[AM05] Pb5Ge3O11 (space group P3): cell volume (57 atoms) = 999.8 Å³